Computed values

InSSc2 in R-3m
functional: r²SCAN+rVV10
volume of the conventional unit cell (hexagonal axes, 12 atoms): 247.8 Å³
volume per atom: 20.65 Å³

Ce3FeN in Pm-3m
functional: PBEsol
remark: not the ground state
unit cell volume (5 atoms): 105.0 Å³

zirconium orthogermanate in P-4m2
functional: r²SCAN
cell volume V: 64.02 Å³
number of formula units Z: 1
volume per atom: 10.67 Å³

Ge3SiSn2 in P3m1
functional: r²SCAN
cell volume V (Z = 2): 314.7 Å³

Ba3V4O13 in C2/c
functional: LDA
unit-cell volume (80 atoms): 1261 Å³

Au5H15K2Na3 in I4/mmm
functional: r²SCAN
conventional cell volume: 1260 Å³
number of formula units Z: 4

Nb3O10Sb in Cm
functional: PBEsol
cell volume: 394.8 Å³
number of atoms in the cell: 28

Cu2ZrS3 in C2/m
functional: r²SCAN
unit-cell volume: 452.0 Å³
number of formula units Z: 4

Na6O2S in P-31m
functional: LDA
unit-cell volume (Z = 1): 172.0 Å³

Zr4CN3 in Cmmm
functional: PBEsol
volume of the conventional unit cell (Z = 2): 192.8 Å³

BaSrVO4 in Cmcm
functional: r²SCAN
volume of the unit cell (Z = 4): 392.3 Å³

SbN in Pnma
functional: r²SCAN+rVV10
cell volume V: 151.3 Å³
number of formula units Z: 4

AsB2Bi in P-4m2
functional: PET-MAD-S 1.6 (machine-learned potential)
unit-cell volume (4 atoms): 67.71 Å³

1T-hafnium(IV) selenide in P-3m1
functional: LDA
unit cell volume (3 atoms): 69.81 Å³
volume per atom: 23.27 Å³

mixed-valence perovskite AuBr3Cs
functional: PBE
cell volume V: 745.6 Å³
number of atoms in the cell: 20

tetragonal bismuthyl chloride in P4/nmm
functional: PBE+D4
cell volume (6 atoms): 111.7 Å³
volume per atom: 18.61 Å³

N21Ti16 in C2/m
functional: r²SCAN
conventional cell volume (74 atoms): 781.4 Å³

HfTa2CN2 in I4mm
functional: r²SCAN+D3(BJ)+SOC
volume of the conventional unit cell: 132.9 Å³
number of formula units Z: 2
volume per atom: 11.07 Å³

cubic perovskite caesium calcium fluoride in Pm-3m
functional: PBE
cell volume V: 96.29 Å³
number of formula units Z: 1

SmVO4 in I41/a
functional: r²SCAN
unit-cell volume (24 atoms): 298.1 Å³

Au2NbV in P4/mmm
functional: PET-OMat-S (machine-learned potential)
unit cell volume: 66.82 Å³
number of formula units Z: 1

Bi2Te2S in R-3m
functional: LDA
unit cell volume (hexagonal axes): 452.3 Å³
number of atoms in the cell: 15

CoCuTi2 in P4/mmm
functional: EAM (force field)
volume of the conventional unit cell: 57.72 Å³
number of atoms in the cell: 4
volume per atom: 14.43 Å³

As2ReTi in Pmc2_1
functional: PBEsol
unit cell volume (8 atoms): 126.6 Å³